Computed values

LaFeSi3 in Fmm2; PBEsol+DMFT; electronic heat capacity coefficient γ 5.695 mJ/(mol K²)
orthorhombic Ca3Cu2O5 in Immm, no. 71; PBEsol+DMFT; electronic heat capacity coefficient γ 27.37 mJ/(mol K²)
tetragonal MgNi2Ga in P4/mmm, no. 123; PBEsol+DMFT; electronic heat capacity coefficient γ 5.856 mJ/(mol K²)
orthorhombic Sc2NiAs in Amm2, no. 38; PBEsol+DMFT; electronic heat capacity coefficient γ 5.332 mJ/(mol K²)
monoclinic TiTaIr2 in Pm, no. 6; PBEsol+DMFT; electronic heat capacity coefficient γ 6.676 mJ/(mol K²)
tetragonal Sc2TiZn3 in P4/mmm, no. 123; PBEsol+DMFT; electronic heat capacity coefficient γ 15.738 mJ/(mol K²)
cubic LaPd3B in Pm-3m, no. 221; PBEsol+DMFT; electronic heat capacity coefficient γ 8.630 mJ/(mol K²)
orthorhombic MnCo in Pmma, no. 51; PBEsol+DMFT; electronic heat capacity coefficient γ 7.394 mJ/(mol K²)
tetragonal Pb2TiNbO6 in P4/mmm, no. 123, biaxial ε∥ = +2%, (001) plane; PBEsol+DMFT; electronic heat capacity coefficient γ 8.86 mJ/(mol K²)
tetragonal PtPd4Ni4(110) surface in I4/mmm, no. 139, thickness t = 11.3 Å; PBEsol+DMFT; electronic heat capacity coefficient γ 114.30 mJ/(mol K²)
PdNi4 in C2/m, (100) surface, 7.2 Å film; PBEsol+DMFT; electronic heat capacity coefficient γ 163.00 mJ/(mol K²)
tetragonal CaNi2Sb2O4Se2 in I4/mmm, no. 139; PBEsol+DMFT; electronic heat capacity coefficient γ 13.77 mJ/(mol K²)
CoNiAgAl3 in P4mm; PBEsol+DMFT; electronic heat capacity coefficient γ 12.192 mJ/(mol K²)
Mg2ScNi9 in R-3m, +2% biaxial strain in the (0001) plane; PBEsol+DMFT; electronic heat capacity coefficient γ 64.68 mJ/(mol K²)
Ir2RhAl8, thin film exposing the (001) face, around 11 Å in thickness, indices relative to the ordered structure's axes, outermost Al exchanged for Ga; PBEsol+DMFT; electronic heat capacity coefficient γ 5.83 mJ/(mol K²)
tetragonal Y2FeZnC in P4/mmm, no. 123; PBEsol+DMFT; electronic heat capacity coefficient γ 6.435 mJ/(mol K²)